Simulation summary

r2SCAN gives monoclinic Bi2(SeO4)(TeO3)2 (C2/c, #15) a G of 21.5 GPa, an E-modulus of 53.9 GPa, a Poisson ratio of 0.25, a volumetric mass density of 6.49 g/cm³, an incompressibility K of 34.2 GPa and a universal elastic anisotropy index of 1.4. Experimentally, Bi2(SeO4)(TeO3)2 (C2/c) has a density of 6.807 g/cm³ (calculated from unit cell, X-ray).
r2SCAN predicts that cubic Sc4PdAl12 (Im-3m, #229) has a G of 66.8 GPa, an E-modulus of 163 GPa, a Poisson ratio of 0.22, a volumetric mass density of 3.45 g/cm³, an incompressibility K of 96.9 GPa and a universal elastic anisotropy index of 0.00.
r2SCAN predicts that rutile-type PdF2 (P42/mnm) has a G of 19.2 GPa, an E-modulus of 54.1 GPa, a Poisson ratio of 0.41, a volumetric mass density of 5.69 g/cm³, an incompressibility K of 97.6 GPa and a universal elastic anisotropy index of 12. Experiment gives it a density of 5.76 g/cm³ (tetragonal, 298 K).
r²SCAN+rVV10 predicts that triclinic C14H10N2NiO4S4 (P-1, #2) has a G of 10.8 GPa, an E-modulus of 28.2 GPa, a Poisson ratio of 0.31, a volumetric mass density of 1.98 g/cm³, an incompressibility K of 16.6 GPa and a universal elastic anisotropy index of 15.
r²SCAN+rVV10 predicts that cubic CePdBi (F-43m, #216) has a G of 37 GPa and an E-modulus of 96 GPa.
r2SCAN gives monoclinic Ca3Au2Sn2 (C2/m, #12) a G of 24.8 GPa, an E-modulus of 63.8 GPa, a Poisson ratio of 0.29, a volumetric mass density of 6.60 g/cm³, an incompressibility K of 48.1 GPa and a universal elastic anisotropy index of 0.33.
r²SCAN+rVV10 gives Ga2Te5 (C2/m) a G of 14.2 GPa, an E-modulus of 34.8 GPa, a Poisson ratio of 0.23, a volumetric mass density of 5.76 g/cm³, an incompressibility K of 19.1 GPa and a universal elastic anisotropy index of 1.3. In the lab, Ga2Te5 (tetragonal, I4/m) shows a density of 5.85 g/cm³.
r2SCAN predicts that monoclinic GeNbOBr5 (Cm, #8) has a G of 5 GPa and an E-modulus of 13 GPa.
r2SCAN gives Mg4HfTa3N8 (R-3m) a G of 161 GPa, an E-modulus of 390 GPa, a Poisson ratio of 0.21, a volumetric mass density of 9.15 g/cm³, an incompressibility K of 224 GPa and a universal elastic anisotropy index of 0.20.
r2SCAN gives orthorhombic Nb2Rh5Al (Pbam, #55) a G of 111 GPa, an E-modulus of 290 GPa, a Poisson ratio of 0.30, a volumetric mass density of 10.4 g/cm³, an incompressibility K of 247 GPa and a universal elastic anisotropy index of 0.26.
r2SCAN predicts that cubic ordered Hf0.25Ti0.75N (Pm-3m, #221) has a G of 190 GPa, an E-modulus of 467 GPa, a Poisson ratio of 0.23, a volumetric mass density of 7.76 g/cm³, an incompressibility K of 288 GPa and a universal elastic anisotropy index of 0.18.
r²SCAN+rVV10 gives monoclinic CsSbSe2 (P2_1/c, #14) a G of 9 GPa and an E-modulus of 23 GPa.
r²SCAN+rVV10 predicts that orthorhombic La2GaSb (Cmcm, #63) has a G of 27.9 GPa, an E-modulus of 70.9 GPa, a Poisson ratio of 0.27, a volumetric mass density of 6.07 g/cm³, an incompressibility K of 49.2 GPa and a universal elastic anisotropy index of 1.2.
r²SCAN+rVV10 gives orthorhombic BaZnS2 (Pnma, #62) a G of 27.8 GPa, an E-modulus of 71.5 GPa, a Poisson ratio of 0.29, a volumetric mass density of 4.53 g/cm³, an incompressibility K of 54.1 GPa and a universal elastic anisotropy index of 0.96.
r²SCAN+rVV10 predicts that rhombohedral CaMnSe2 (R-3m, #166) has a G of 36 GPa and an E-modulus of 91 GPa.
r2SCAN gives monoclinic La7Ir4Pd (Cm, #8) a G of 16.7 GPa, an E-modulus of 45.8 GPa, a Poisson ratio of 0.37, a volumetric mass density of 9.02 g/cm³, an incompressibility K of 59.2 GPa and a universal elastic anisotropy index of 1.8.
r2SCAN gives orthorhombic BaIrGe2 (Cmcm, #63) a G of 22.4 GPa, an E-modulus of 61.2 GPa, a Poisson ratio of 0.37, a volumetric mass density of 8.60 g/cm³, an incompressibility K of 74.0 GPa and a universal elastic anisotropy index of 7.2.
r2SCAN gives cubic Mg3GeN (Pm-3m, #221) a G of 49.5 GPa, an E-modulus of 125 GPa, a Poisson ratio of 0.26, a volumetric mass density of 3.48 g/cm³, an incompressibility K of 87.3 GPa and a universal elastic anisotropy index of 1.1.
r2SCAN gives orthorhombic Cu6InGe (Pmm2, #25) a G of 45.7 GPa, an E-modulus of 123 GPa, a Poisson ratio of 0.35, a volumetric mass density of 9.01 g/cm³, an incompressibility K of 134 GPa and a universal elastic anisotropy index of 0.23.
r2SCAN predicts that orthorhombic Y3Sc5 (Pmm2, #25) has a G of 30.4 GPa, an E-modulus of 75.5 GPa, a Poisson ratio of 0.24, a volumetric mass density of 3.63 g/cm³, an incompressibility K of 48.3 GPa and a universal elastic anisotropy index of 0.06.
r2SCAN gives ScCoSi (Pnma) a G of 89.4 GPa, an E-modulus of 217 GPa, a Poisson ratio of 0.21, a volumetric mass density of 5.04 g/cm³, an incompressibility K of 126 GPa and a universal elastic anisotropy index of 0.49.
r²SCAN+U gives cubic GeV2O4 (Fd-3m, #227) a G of 84 GPa and an E-modulus of 219 GPa.
r2SCAN predicts that cubic HfVFe4 (F-43m, #216) has a G of 79.8 GPa, an E-modulus of 203 GPa, a Poisson ratio of 0.27, a volumetric mass density of 9.19 g/cm³, an incompressibility K of 149 GPa and a universal elastic anisotropy index of 0.42.
r2SCAN gives trigonal Ni2AuSe3 (P-3m1, #164) a G of 24.3 GPa, an E-modulus of 66.1 GPa, a Poisson ratio of 0.36, a volumetric mass density of 8.51 g/cm³, an incompressibility K of 77.3 GPa and a universal elastic anisotropy index of 1.9.
r²SCAN+rVV10 predicts that GeSb6Te10 (R-3m) has a G of 21.8 GPa, an E-modulus of 53.6 GPa, a Poisson ratio of 0.23, a volumetric mass density of 6.34 g/cm³, an incompressibility K of 30.7 GPa and a universal elastic anisotropy index of 1.6. Experiment gives it a density of 6.512 g/cm³ (trigonal, X-ray density).
r²SCAN+rVV10 predicts that monoclinic La6SbAs2S3 (C2/m, #12) has a G of 42.6 GPa, an E-modulus of 107 GPa, a Poisson ratio of 0.26, a volumetric mass density of 5.90 g/cm³, an incompressibility K of 74.8 GPa and a universal elastic anisotropy index of 1.4.
r2SCAN predicts that monoclinic Al10Si2O19 (Pm, #6) has a G of 71.9 GPa, an E-modulus of 179 GPa, a Poisson ratio of 0.25, a volumetric mass density of 3.03 g/cm³, an incompressibility K of 109 GPa and a universal elastic anisotropy index of 0.94. In experiments on Al5SiO9.5 (alloy, mullite, Pbam), the density is 3.11 g/cm³ (single crystal, 298 K) and the bulk modulus is 169.4 GPa (single crystal, 298 K, derived from single-crystal elastic constants, Brillouin spectroscopy).
r2SCAN predicts that orthorhombic SrNiPdGa5 (Imm2, #44) has a G of 43.6 GPa, an E-modulus of 110 GPa, a Poisson ratio of 0.26, a volumetric mass density of 6.93 g/cm³, an incompressibility K of 77.4 GPa and a universal elastic anisotropy index of 0.19.
r²SCAN+rVV10 gives monoclinic KAsSe2 (Cc, #9) a G of 9.3 GPa, an E-modulus of 23.0 GPa, a Poisson ratio of 0.24, a volumetric mass density of 3.73 g/cm³, an incompressibility K of 14.0 GPa and a universal elastic anisotropy index of 0.97.
r2SCAN gives rhombohedral ErCo12B6 (R-3m, #166) a G of 116 GPa, an E-modulus of 295 GPa, a Poisson ratio of 0.27, a volumetric mass density of 8.46 g/cm³, an incompressibility K of 218 GPa and a universal elastic anisotropy index of 0.29.
r2SCAN predicts that hexagonal InTi4N2S (P-6m2, #187) has a G of 108 GPa, an E-modulus of 264 GPa, a Poisson ratio of 0.23, a volumetric mass density of 5.74 g/cm³, an incompressibility K of 162 GPa and a universal elastic anisotropy index of 0.04.
r2SCAN gives orthorhombic Nb3WCrSiB2 (Fmm2, #42) a G of 170 GPa and an E-modulus of 418 GPa.